Calculated properties

[r²SCAN+U+rVV10] KCu2Cl4 in Fddd, no. 70: Vzz at the K nucleus = -1.99 ×10²¹ V/m², quadrupole asymmetry parameter for potassium = 0.59, magnitude of the K quadrupole coupling constant = 2.91 MHz, highest K NQR frequency = 1.54 MHz, Vzz at the Cu nucleus = -0.47 ×10²¹ V/m², quadrupole asymmetry parameter for copper = 0.46